Simulation summary

cubic Sc3Sn [Pm-3m] | GGA-PBEsol | conventional cell volume 87.87 Å³ | number of atoms in the cell 4 | volume per atom 21.97 Å³
tetragonal SrAcGaTiO6 [P4/nmm] | PBE0 | cell volume V 240.6 Å³ | number of formula units Z 2
monoclinic HfSnS4 [C2/m] | PBE+D3(BJ) | volume of the conventional unit cell (24 atoms) 534.7 Å³
trigonal In6AsP5 [P31m] | r²SCAN | cell volume (Z = 1) 314.0 Å³
monoclinic NaLaAl2As2 [Pm] | GGA-PBE | unit cell volume 148.6 Å³ | number of atoms in the cell 6
tetragonal Ba2YTaO6 [I4/m] | HSE06 | unit cell volume (20 atoms) 300.0 Å³
hexagonal BaHfSi3O9 [P-6c2] | BLYP | unit cell volume 417.5 Å³ | number of atoms in the cell 28 | volume per atom 14.91 Å³
orthorhombic LaPd2P2 [Fmmm] | vdW-DF-cx | volume of the unit cell 345.2 Å³ | number of formula units Z 4
rhombohedral Al7As2Sb5 [R3m] | r²SCAN-L | unit cell volume (hexagonal axes, Z = 3) 1152 Å³
Ga2Ti2Sn2O9 [Pbcn] | r²SCAN | volume of the conventional unit cell (Z = 4) 822.0 Å³
rhombohedral Cs2Na2HgAs2 [R-3m] | BLYP+D3(BJ) | conventional cell volume (hexagonal axes, 21 atoms) 767.6 Å³
orthorhombic CrPt [Pmma] | PET-OMat-S (machine-learned potential) (remark: not the ground state) | unit cell volume 53.95 Å³ | number of formula units Z 2
monoclinic MgSn5O6 [Cm] | GGA-PBE | cell volume V 449.8 Å³ | number of formula units Z 2
tetragonal U2W [I4/mmm] | optPBE-vdW | unit cell volume (Z = 2) 117.7 Å³
LaCuO2 [C2/m] | GGA-PBEsol (remark: doubtful: it relaxed to a cell whose proportions differ from the given one's by over 8%) | cell volume (Z = 2) 141.5 Å³
monoclinic Pb5HgTe6 [C2/m] | GFN1-xTB (tight binding) | cell volume V (Z = 2) 712.7 Å³ | volume per atom 29.70 Å³